Computed values

[PET-OMAD-S (machine-learned potential)] BaYAgSTeSe in Cmc2₁: speed of sound (shear waves, polycrystal) = 2.131 km s⁻¹, θD from elastic constants = 236.4 K